Simulation summary

Within rMS-RPBEl, Rb2FeRuO6 [R3m, no. 160] (remark: another spin order may be lower) is found to have a net magnetic moment of 1.71 μB/formula unit. CsLi3Gd2Te5 [Cmcm, no. 63] was studied in PBE+U, where its net magnetic moment equals 0.00 μB/formula unit. CrF3 [R-3c, no. 167] was studied in PBE, where its net magnetic moment equals 0.00 μB/formula unit. Mn3Pd12Ga [P4mm, no. 99] was studied in r2SCAN (remark: the magnetic order is undecided), where its net magnetic moment equals 5.09 μB/formula unit. La4Ru2MnFeSi4 [I-42m, no. 121] was studied in PBE (remark: another spin order may be lower), where its net magnetic moment equals 2.38 μB/formula unit. Within r2SCAN, LaYAgSn [F-43m, no. 216] is found to have a net magnetic moment of 0.94 μB/formula unit. Heusler Mn2VAl [Fm-3m] was studied in HSEsol, where its net magnetic moment equals 4.8 μB/formula unit. Zr3Sn [Pm-3m, no. 221] was studied in PBEsol, where its net magnetic moment equals 0.00 μB/formula unit. Within r2SCAN, Li2Zn2TeO6 [C2/m, no. 12] is found to have a net magnetic moment of 0.00 μB/formula unit. KGa2PS6 [P1, no. 1] was studied in HSE06, where its net magnetic moment equals 0.00 μB/formula unit. cubic MgMn2O4 was studied in OFR2 (remark: another spin order may be lower), where its net magnetic moment equals 8.00 μB/formula unit. La3Ni2Ge2 [Immm, no. 71] was studied in r2SCAN, where its net magnetic moment equals 0.00 μB/formula unit. PbLaO2Cl [I4mm] was studied in r2SCAN+rVV10, where its net magnetic moment equals 0.00 μB/formula unit. CsCrSnSe4 [Pm, no. 6] was studied in r2SCAN+rVV10, where its net magnetic moment equals 0.00 μB/formula unit. Within r2SCAN+rVV10, Tb3HfS6 [P21/m, no. 11] (remark: 4f moments left out) is found to have a net magnetic moment of 0.00 μB/formula unit. Within r2SCAN+rVV10, Nb10FeCo [I4/mmm, no. 139] (remark: another spin order may be lower) is found to have a net magnetic moment of 1.60 μB/formula unit. LiMgPtIn [F-43m] was studied in r2SCAN, where its net magnetic moment equals 0.00 μB/formula unit. Within PBE, DyCo3B2 [P6/mmm, no. 191] (remark: 4f moments left out) is found to have a net magnetic moment of 0.00 μB/formula unit. Within r2SCAN+rVV10, RbHgAs [P63/mmc, no. 194] is found to have a net magnetic moment of 0.00 μB/formula unit. Within r2SCAN+rVV10, La2PdSe4 [P4/mmm, no. 123] is found to have a net magnetic moment of 0.00 μB/formula unit. Ti6CrCo5 [Cmmm, no. 65] was studied in r2SCAN, where its net magnetic moment equals 3.02 μB/formula unit. Li2MgPt2Al3 [P-4m2] was studied in r2SCAN, where its net magnetic moment equals 0.00 μB/formula unit. Zr2Sb [P63/mmc, no. 194] was studied in r2SCAN, where its net magnetic moment equals 0.00 μB/formula unit. Nb2AsN [P63/mmc] was studied in PBE, where its net magnetic moment equals 0.00 μB/formula unit. Within r2SCAN, Ag2SiO3 [C2/c, no. 15] is found to have a net magnetic moment of 0.00 μB/formula unit. Within r2SCAN+rVV10, SrZn(CN2)2 [Pnma, no. 62] is found to have a net magnetic moment of 0.00 μB/formula unit. Within r2SCAN, Sr5As2S2 [P-4m2] is found to have a net magnetic moment of 0.00 μB/formula unit. LiMo2O4 [Imma] was studied in r2SCAN+U, where its net magnetic moment equals 0.00 μB/formula unit. Within PBEsol, Fe4Co4SiGe3 [Cc, no. 9] (remark: another spin order may be lower) is found to have a net magnetic moment of 9.93 μB/formula unit. NaNO3 [P63/m, no. 176] was studied in r2SCAN, where its net magnetic moment equals 0.00 μB/formula unit. Within r2SCAN+U, CuFeCrO4 [P4122, no. 91] is found to have a net magnetic moment of 7.0 μB/formula unit. Within r2SCAN, CoNiBeSi [P21, no. 4] is found to have a net magnetic moment of 1.03 μB/formula unit.